Calculated properties

CuCd2InSe4 [I-42m] / r2SCAN / unit cell volume (16 atoms) 426.1 Å³ / volume per atom 26.63 Å³
SnGeS$_2$ [Cmc2$_1$, orthorhombic] / LDA / unit-cell volume (16 atoms) 345.2 Å³ / volume per atom 21.58 Å³
NaSmP$_2$S$_6$ [P2$_1$/c, monoclinic] / r2SCAN / volume of the conventional unit cell 891.2 Å³ / number of atoms in the cell 40
PdCu5 [Cmmm] / EAM (force field) / cell volume V (Z = 2) 148.6 Å³
boron monoarsenide [P6$_3$/mmc, hexagonal] / LDA / unit cell volume 70.09 Å³ / number of formula units Z 2
Sr$_3$Nb$_2$TiO$_9$ [P-3m1, trigonal] / SevenNet-l3i5 (machine-learned potential) / cell volume 198.3 Å³ / number of formula units Z 1
tetragonal SrTiO3 [I4/mcm] / rigid-ion Morse (force field) (remark: doubtful) / volume of the conventional unit cell (Z = 4) 241.5 Å³
ScLaAl2O6 [P-3m1] / SevenNet-l3i5+D3(BJ) (machine-learned potential) / volume of the unit cell 117.8 Å³ / number of atoms in the cell 10
PtAg3 [Pm-3m] / PBEsol / cell volume V (Z = 1) 64.39 Å³
TiSnTeSSe$_2$ [P1, triclinic] / MACE-MPA-0 (machine-learned potential) / unit cell volume (Z = 1) 194.1 Å³
ordered Rb0.2K0.8Cl [C2/m] / r²SCAN+rVV10 / unit cell volume 624.4 Å³ / number of atoms in the cell 20
W$_2$CuGaAl$_4$ [Pmm2, orthorhombic] / r2SCAN / conventional cell volume 115.4 Å³ / number of formula units Z 1
HfRh3 [Pm-3m] / B3LYP / conventional cell volume (Z = 1) 62.12 Å³ / volume per atom 15.53 Å³
PbSrTi$_2$O$_6$ [Fm-3m, cubic] / SevenNet-0 (machine-learned potential) / unit cell volume 495.8 Å³ / number of formula units Z 4 / volume per atom 12.40 Å³
distrontium cerium oxide [Pbam, orthorhombic] / PBEsol / cell volume V (Z = 2) 223.7 Å³
MnNi$_5$AlGa [Fmm2, orthorhombic] / PBEsol / conventional cell volume (32 atoms) 361.5 Å³ / volume per atom 11.30 Å³
RuCu [Pm-3m, cubic] / r2SCAN / unit-cell volume (2 atoms) 25.06 Å³ / volume per atom 12.53 Å³
Ba$_3$CdAl$_2$Si$_3$ [P-62m, hexagonal] / r2SCAN / cell volume 257.9 Å³ / number of formula units Z 1 / volume per atom 28.66 Å³
LaGa2 [Fd-3m] / PBEsol / unit cell volume (Z = 8) 502.4 Å³
Nb$_3$Ru [Pm-3n, cubic] / r2SCAN / volume of the unit cell (8 atoms) 135.9 Å³
SnMoS$_4$ [Cm, monoclinic] / PBE+D3(BJ) / volume of the conventional unit cell (12 atoms) 235.1 Å³
VFeCoAg [Pmmm, orthorhombic] / SevenNet-l3i5 (machine-learned potential) / unit cell volume (4 atoms) 53.04 Å³
VGaGe [Fdd2] / r²SCAN+rVV10 / cell volume V (24 atoms) 348.5 Å³
K$_7$Ti$_4$ON$_7$ [Pmc2$_1$, orthorhombic] / r²SCANh / cell volume 720.5 Å³ / number of formula units Z 2
Li$_2$HfN$_2$ [P-3m1, trigonal] / LDA / volume of the conventional unit cell 47.84 Å³ / number of atoms in the cell 5 / volume per atom 9.568 Å³
Mg$_2$Pt$_4$Pd$_2$B [I4/mmm, tetragonal] / r2SCAN / unit cell volume (Z = 2) 263.1 Å³ / volume per atom 14.62 Å³
TlHF$_2$ [I4/mcm, tetragonal] / r2SCAN / volume of the unit cell (16 atoms) 244.4 Å³
Li3RbCs3Te3 [#129] / PBEsol / unit cell volume (Z = 2) 780.0 Å³
LiNbO3-type zinc metagermanate [R3c, rhombohedral] / PET-MAD-S 1.6 (machine-learned potential) / cell volume V (hexagonal axes) 284.8 Å³ / number of formula units Z 6
CdSn2I6 [C2/m] / rVV10 / volume of the conventional unit cell (Z = 2) 718.7 Å³
LaAl$_6$ [P4/nbm, tetragonal] / r2SCAN / conventional cell volume (14 atoms) 288.3 Å³ / volume per atom 20.59 Å³
Sr$_3$Se$_2$Te [P-3m1, trigonal] / PBEsol / volume of the unit cell (6 atoms) 190.4 Å³